Simulation summary

| crystal | space group | case | method | result |
|---|---|---|---|---|
| C15H13Br2ClN2O3 | P-1, No. 2 | - | r2SCAN+rVV10 | average Bader charge of C 0.21 e; average Bader charge of H 0.20 e; average Bader charge of O -1.21 e; average Bader charge of N -0.85 e; average Bader charge of Br -0.07 e; average Bader charge of Cl -0.25 e |
| BaBiSe3 | P212121, No. 19 | - | r2SCAN+rVV10 | Se–Se nearest-neighbor distance 2.50 Å; nearest-neighbour Bi–Se distance 2.70 Å; nearest-neighbour Ba–Se distance 3.19 Å |
| NiSbAs | Pmn21, No. 31 | - | DFT (r2SCAN) | cell parameter a 3.733 Å; b lattice parameter 4.938 Å; c-axis length 6.054 Å; theoretical density 7.600 g cm⁻³; ⟨dNN⟩ 2.420 Å |
| Al4SnO7 | Pmn21, No. 31 | at 300 K | DFT (r2SCAN) | lattice thermal conductivity along the a axis 6.8 W/(m·K); LTC along the b-axis 8.6 W/(m·K); κ_lat (c axis) 8.6 W/(m·K) |